{"compound": "largely disordered LuTc/amorphous HfO₂ gate stack, with 2 interfacial O atoms per nm²", "method": "r²SCAN", "remark": "a learned potential made the glass", "Φ_m,vac (separated metal slab) [eV]": 3.475, "unrelaxed interfacial separation energy per unit area [J/m2]": 4.750}
{"compound": "crystalline Mo3TaC4 on amorphous HfO2 with 2 O/nm² between them", "method": "r²SCAN", "remark": "a learned potential made the glass", "Φ_m,vac (separated metal slab) [eV]": 5.203, "unrelaxed interfacial separation energy per unit area [J/m2]": 3.052}
{"compound": "Ga3Ir on amorphous HfSiO4", "method": "r²SCAN", "remark": "a learned potential made the glass", "Φ_m,vac (separated metal slab) [eV]": 4.164, "unrelaxed interfacial separation energy per unit area [J/m2]": 0.547}
{"compound": "crystalline Hf₃Ta/amorphous ZrO₂ gate stack, with 2 interfacial O atoms per nm²", "method": "r²SCAN", "remark": "a learned potential made the glass", "Φ_m,vac (separated metal slab) [eV]": 3.994, "unrelaxed interfacial separation energy per unit area [J/m2]": 4.458}